Simulation summary

Q: What does r2SCAN meta-GGA give for RuPdInGa in Pmmm?
A: The cell volume (4 atoms) is 61.70 Å³.

Q: What does MACE-MPA-0 (machine-learned potential) give for AsCu₃S₃Se in No. 8?
A: The cell volume (16 atoms) is 310.7 Å³ and the volume per atom is 19.42 Å³.

Q: What does HSE06 hybrid DFT give for Ba₂MnMoO₆ in No. 123?
A: The volume of the unit cell (Z = 1) is 133.5 Å³ and the volume per atom is 13.35 Å³.

Task: estimate the DFT (PBEsol) result for T1-phase NaNbO₃ in No. 63.
Answer: volume of the conventional unit cell (40 atoms) 470.8 Å³

Task: estimate the r2SCAN meta-GGA result for BCSc in No. 194.
Answer: cell volume V 53.58 Å³, number of formula units Z 2 and volume per atom 8.930 Å³

Q: What does r2SCAN0 give for α-Bi₂Mg₃?
A: The unit cell volume (Z = 1) is 137.4 Å³.

Q: What does rev-vdW-DF2 give for Ge2SSe in Amm2?
A: The unit-cell volume (8 atoms) is 172.8 Å³ and the volume per atom is 21.60 Å³.

Task: estimate the DFT-LDA result for Br₄In₂Se in No. 139.
Answer: cell volume 424.4 Å³, number of atoms in the cell 14 and volume per atom 30.32 Å³

Task: estimate the PET-MAD-S 1.6 (machine-learned potential) result for HfMgZr₂ in No. 25.
Answer: volume of the conventional unit cell (4 atoms) 89.85 Å³

Q: What does r2SCAN+D3(BJ)+SOC give for AuInSn in No. 131?
A: The volume of the unit cell (6 atoms) is 142.8 Å³.

Q: What does r2SCAN meta-GGA give for FO₃TiY in No. 12?
A: The unit cell volume (24 atoms) is 325.2 Å³.

Q: What does DFT (PBE) give for CdHgSeTe in No. 119?
A: The cell volume is 1070 Å³, the number of formula units Z is 8 and the volume per atom is 33.43 Å³.

Q: What does DFT (PBEsol) give for Ir₃Ru₂Zn in No. 123?
A: The unit cell volume (6 atoms) is 82.21 Å³.

Q: What does PET-OMat-S (machine-learned potential) give for Co₂LaPbSi in No. 107?
A: The volume of the unit cell (10 atoms) is 191.9 Å³.

Q: What does r2SCAN+rVV10 give for I₃Ir in No. 162?
A: The unit cell volume is 270.2 Å³, the number of atoms in the cell is 8 and the volume per atom is 33.77 Å³.

Q: What does DFT (PBE) give for Tm2Ag5In in R-3m?
A: The conventional cell volume (hexagonal axes) is 493.9 Å³ and the number of formula units Z is 3.